[r²SCAN+rVV10 with independent particles and HSE06's gap, at long wavelengths] Rb₂Ni₃S₄ in No. 69: Δn(ω→0) in the IPA = 0.148, n(0) (IPA) = 2.41